Computed values

Formula & Symmetry & Theory & Result \\
\hline
trigonal Cs1 Cu3 S2 & P3̄m1, trigonal & PBE & unit cell volume (6 atoms) 172.6 Å³ \\
tetragonal Pd2 Ti1 Zr3 & P4mm, tetragonal & HSE06 & unit cell volume 113.7 Å³; number of formula units Z 1 \\
tetragonal Cd1 Pb4 Se1 Te4 & I4/mmm, tetragonal & SCAN+rVV10 & unit cell volume 640.8 Å³; number of formula units Z 2 \\
Cd3S2Se & C2/m & PET-MAD-S 1.6 (machine-learned potential) & unit cell volume 506.4 Å³; number of atoms in the cell 24; volume per atom 21.10 Å³ \\